Crystal & Symmetry & Theory & Result \\
\hline
ZnSnTeO6 & Pbcn & hybrid DFT (HSE06) & unit cell volume (36 atoms) 406.4 Å³; volume per atom 11.29 Å³ \\
Rb2RuTaO6 & Imma & r2SCAN+rVV10 & unit cell volume (40 atoms) 586.4 Å³ \\
NbRuCoAl & F-43m & SOGGA & cell volume (Z = 4) 217.2 Å³; volume per atom 13.58 Å³ \\
YScSi & I4/mmm & DFT (r2SCAN) & volume of the conventional unit cell (Z = 4) 274.9 Å³; volume per atom 22.91 Å³ \\